cubic InC (Fm-3m) was studied in r2SCAN, where its cell volume (Z = 4) equals 110.3 Å³.